Simulation summary

When Sr(OH)$_2$ (Pnma) is calculated with r²SCAN0, the volume of the conventional unit cell (Z = 4) is 230.8 Å³ and the volume per atom is 11.54 Å³.
We ran HSE12s on BaTa2O6 (P-31m) and found that its volume of the conventional unit cell is 139.9 Å³ and its number of atoms in the cell is 9.